Q: What does SevenNet-l3i5 (machine-learned potential) give for Pb2SrCs2Se4 [#12] ((001) biaxial strain, ε = -1.5%)?
A: The mean atomic volume is 38.2 Å³ per atom.

Q: What does DFT (r2SCAN) give for CaHfO3 [R-3]?
A: The density is 6.561 g/cm3, the average nearest-neighbor distance is 2.095 Å, the unit-cell edge length a is 5.541 Å, the c is 15.22 Å and the average distance from the Hf site to its 6 nearest neighbors is 2.102 Å.

Task: estimate the DFT (r2SCAN) result for CuNiLa2C [#123].
Answer: C-site Vzz -2.68 ×10²¹ V/m² and asymmetry parameter η of the C EFG tensor 0.00

Task: estimate the r2SCAN+rVV10 with HSE06 band edges result for c-BN(110) contacted by Ta(100) (remark: this method failed a lab check: a barrier's change between two metals on one substrate).
Answer: Schottky barrier Φn 3.00 eV and Schottky barrier Φp 2.79 eV

Q: What does DFT (PBEsol) give for CoAl2 [I4/mmm]?
A: The DOS within ~0.2 eV of EF is 0.507 states/eV per atom, the average band velocity magnitude at EF is 3.117 10⁵ m/s, the Voigt–Reuss–Hill shear modulus is 71.09 GPa, the Young's modulus (Voigt–Reuss–Hill average) is 184.5 GPa and the isotropic Poisson ratio (VRH) is 0.298.

Q: What does r2SCAN with HSE06 band edges give for the InGaP2(001)–Ti2AlC interface (remark: this method failed a lab check: a barrier's change between two contacts on one III–V crystal; this method failed a lab check: a barrier's change between two nitrides or other such compounds on Si or Ge)?
A: The Schottky barrier Φn is 0.50 eV and the Schottky barrier Φp is 1.23 eV.

Task: estimate the r2SCAN+rVV10 result for AcBa5S6 [#12].
Answer: Ac-site Vzz -0.87 ×10²¹ V/m² and asymmetry parameter η of the Ac EFG tensor 0.79

Task: estimate the DFT (r2SCAN) result for Ni3MgCa2As4 [#115].
Answer: ⟨V_Bader⟩(Ca) 13.5 Å³, ⟨V_Bader⟩(Mg) 5.8 Å³, ⟨V_Bader⟩(Ni) 15.0 Å³ and ⟨V_Bader⟩(As) 24.0 Å³

Task: estimate the r2SCAN+rVV10 shifted to the HSE06 gap result for C14H18Cl2CrN2 [#2].
Answer: RI at 589 nm (vibration direction 31° from b) 1.61, principal refractive index at 589 nm (50° from a) 1.82 and principal refractive index at 589 nm (46° from a) 1.83

Task: estimate the DFT (PBEsol) result for Lu2TeH4 [#166].
Answer: formation enthalpy -0.82 eV/atom

Task: estimate the PBEsol+DMFT at 600 K with a fixed double counting result for Cu2Ni2Co [#166].
Answer: DMFT magnetic-ion character of the band-edge states (lesser of the two edge values, 0 if there is no gap or a broad band defines it) 0.00 %

Q: What does DFT (r2SCAN) give for Na2B12H12 [#14]?
A: The DOS effective mass md* of the conduction band is 0.55 m₀, the effective density of states at the conduction band edge at 300 K is 1e+19 cm^-3, the energy offset of the second conduction band from the first is 0.77 eV, the hole effective mass mp* is 7.7 m₀, the mh* (DOS) is 18 m₀ and the effective DOS Nv (T = 300 K) is 1.9e+21 cm^-3.

Q: What does DFT (r2SCAN) give for AlAu4Mg [#12]?
A: The real dielectric function ε1(633 nm) is -13 and the ε2 at 633 nm is 9.7.

Task: estimate the DFT (r2SCAN) result for Mg substituting for Au in TiAu2 [I4/mmm] (5.56% Mg).
Answer: DOS within ~0.4 eV of EF 0.549 states/eV per atom, spin polarization P close to the Fermi level 45.47 %, net magnetic moment of the simulation cell (spin only) 5.196 μ_B and max. atomic spin moment ms 0.515 μ_B

Task: estimate the r2SCAN+rVV10 result for TiSiTe6 [#12].
Answer: Ti-site Vzz -5.05 ×10²¹ V/m², asymmetry parameter η of the Ti EFG tensor 0.02, Ti quadrupolar coupling constant CQ (absolute value) 30.2 MHz, position of the highest-frequency peak in the titanium NQR spectrum 6.46 MHz, Si-site Vzz -5.00 ×10²¹ V/m² and asymmetry parameter η of the Si EFG tensor 0.07

Task: estimate the DFT (r2SCAN) result for AlCa2Ge [#38].
Answer: 11 component of the elastic stiffness tensor in Voigt notation 110 GPa, 12 component of the elastic stiffness tensor in Voigt notation 20.7 GPa, 13 component of the elastic stiffness tensor in Voigt notation 23.7 GPa, 22 component of the elastic stiffness tensor in Voigt notation 80.8 GPa, 23 component of the elastic stiffness tensor in Voigt notation 21.2 GPa and 33 component of the elastic stiffness tensor in Voigt notation 90.2 GPa